Calculated properties

At the r²SCAN with HSE06 band edges level, a V_Si center in moissanite-6H (SiC) (2b site (1/3, 2/3, 0.17), under the growth conditions most favorable for the defect) shows a defect formation energy with EF halfway between the VBM and CBM of 6.00 eV.
According to r²SCAN with HSE06 band edges, a Mg_Dy center in Dy2O3 (space group Ia-3, #206) (8a site (0, 0, 0), most favorable growth conditions for the defect) (remark: further charges may be stable) has a defect formation energy with EF halfway between the VBM and CBM of 0.70 eV.
According to r²SCAN+rVV10 with HSE06 band edges, Ba on Cs's site in CsHoCdTe3 (space group Cmcm) (in the growth that favours it most) has a defect formation energy with EF halfway between the VBM and CBM of 0.68 eV.
According to r²SCAN with HSE06 band edges, F on S's site in Mg5Se4S (space group Immm) (in the growth that favours it most) (remark: further charges may be stable) has a defect formation energy with EF halfway between the VBM and CBM of 0.27 eV.
According to r²SCAN+rVV10 with HSE06 band edges, Mg vacancy in MgAl2Se4 (space group R-3m) (in the growth that favours it most) (remark: further charges may be stable) has a defect formation energy with EF halfway between the VBM and CBM of 1.47 eV.
According to r²SCAN+rVV10 with HSE06 band edges, a Cl_O center in Pb2O3 (space group R-3, #148) (Δμ from equilibrium with the host's decomposition products) (remark: further charges may be stable) has a defect formation energy with EF halfway between the VBM and CBM of 1.47 eV.
According to r²SCAN+rVV10 with HSE06 band edges, Er on Te's site in Sn2TeSe6 (space group C2/m) (in the growth that favours it most) has a defect formation energy with EF halfway between the VBM and CBM of 0.63 eV.
According to r²SCAN with HSE06 band edges, a V_Ba center in Zn2BaSi2O7 (space group Cmcm, #63) (growth conditions giving the lowest defect formation energy) (remark: further charges may be stable) has a defect formation energy with EF halfway between the VBM and CBM of 2.15 eV.
According to r²SCAN with HSE06 band edges, a V_Sc center in InSc3S6 (space group R3, #146) (3a site (0, 0, 0), most favorable growth conditions for the defect) (remark: further charges may be stable) has a defect formation energy with EF halfway between the VBM and CBM of 1.93 eV.
At the r²SCAN with HSE06 band edges level, an Er_Hg center in ordered Hg0.5Cd0.5O (space group R-3m, #166) (Δμ from equilibrium with the host's decomposition products) shows a defect formation energy with EF halfway between the VBM and CBM of 4.08 eV.
At the r²SCAN with HSE06 band edges level, Sn on Bi's site in BiGaIr2S6 (space group P21/m) (in the growth that favours it most) shows a defect formation energy with EF halfway between the VBM and CBM of 0.08 eV.
At the r²SCAN+rVV10 with HSE06 band edges level, a Fe_Zn center in ZnHg2Te3 (space group Cc, #9) (growth conditions giving the lowest defect formation energy) shows a defect formation energy with EF halfway between the VBM and CBM of 0.35 eV.
According to r²SCAN with HSE06 band edges, a v_O center in β-V2Zn2O7 (space group C2/m, #12) (Wyckoff position 2c at (0, 0, 0.5), growth conditions giving the defect its lowest formation energy) (remark: further charges may be stable; The perfect crystal gains by a distortion that a defect or a carrier set off in another calculation, so it is probably unstable at 0 K, and these numbers are for the undistorted form) has a defect formation energy with EF halfway between the VBM and CBM of -0.98 eV.
According to r²SCAN with HSE06 band edges, a V_O center in Sr6CaHfB6O18 (space group R-3, #148) (Wyckoff site 18f, x = 0.01, y = 0.26, z = 0.19, optimal growth conditions for forming this defect) has a defect formation energy with EF halfway between the VBM and CBM of 0.93 eV.
At the r²SCAN with HSE06 band edges level, a Pb_Bi center in In5Bi3S12 (space group C2/m, #12) (Wyckoff 4i, x = 0.45, y = 0, z = 0.29, growth conditions giving the defect its lowest formation energy) shows a defect formation energy with EF halfway between the VBM and CBM of 0.04 eV.
According to r²SCAN with HSE06 band edges, a Ga_In center in ordered In1.5Ga0.5O3 (space group Ia-3, #206) (growth conditions giving the lowest defect formation energy) (remark: further charges may be stable) has a defect formation energy with EF halfway between the VBM and CBM of 0.31 eV.
According to r²SCAN with HSE06 band edges, a Cl_O center in scheelite-type MoCaO4 (growth conditions giving the lowest defect formation energy) (remark: further charges may be stable) has a defect formation energy with EF halfway between the VBM and CBM of 1.24 eV.
According to r²SCAN with HSE06 band edges, a V_Si center in Be2Si2As3P (space group C2, #5) (growth conditions giving the lowest defect formation energy) (remark: further charges may be stable) has a defect formation energy with EF halfway between the VBM and CBM of 2.45 eV.
According to r²SCAN with HSE06 band edges, a H_i center in HfCs2F6 (space group P-3m1, #164) (growth conditions giving the lowest defect formation energy) has a defect formation energy with EF halfway between the VBM and CBM of 0.98 eV.